Computed values

(10-11) Li2CuAs surface (P6_3/mmc), top layer Li, then LiCu; r²SCAN; work function Φ 2.70 eV
(201) Hf2ReB2 surface (P4/mbm); r²SCAN; work function Φ 4.29 eV
(010) Nb5Te surface (Cmmm), thickness t = 13.7 Å; PBEsol; work function Φ 4.92 eV
(110) L12 lanthanum tristannide surface (Pm-3m), top layer half a layer of Sn, then LaSn; r²SCAN; work function Φ 3.85 eV
(110) CaAu surface (Cmcm), top layer Ca, then Au; r²SCAN; work function Φ 2.51 eV
Pd8In2Se (P4/mmm), (101) surface, ending in Pd over In; r²SCAN; work function Φ 4.43 eV
(100) Pd3Ga7 surface (Im-3m), top layer PdGa4, then 2 Ga; r²SCAN; work function Φ 4.07 eV
(010) MnRu6Si5 surface (Cmmm), top layer Ru2Si2, then MnRu2Si; r²SCAN; work function Φ 5.00 eV
(015) NbPt2 surface (Immm); r²SCAN; work function Φ 4.89 eV
(10-10) D019 Fe3Sn surface; r²SCAN; work function Φ 4.52 eV
(10-10) Sc3PdAl3Si2 surface (P-62m), thickness t = 22.8 Å; MS0; work function Φ 3.26 eV
ScGe (Cmcm), (101) surface; r²SCAN; work function Φ 4.10 eV
MgAg2Cu, (100)-cut slab, film thickness ca. 10 Å, Miller indices {110} in the underlying tetragonal lattice, Cd substitution at the outermost Ag positions; HSE12s+SOC; work function Φ 3.94 eV
Ba2CaCu2HgO6 (P4/mmm), (103) surface, ending in half a plane of CaHg over CuO; r²SCAN; work function Φ 3.59 eV
(121) holmium nickelate surface (Pnma); r²SCAN; work function Φ 5.99 eV
(111) YRuGa3 surface (Pm-3m), top layer half a layer of Y, then 3 Ga; r²SCAN; work function Φ 3.31 eV